Calculated properties

orthorhombic Sr2Sn [Pnma]
functional: PET-OMAD-S (machine-learned potential)
lowest optical phonon frequency at Γ (imaginary shown as negative): 48.85 cm-1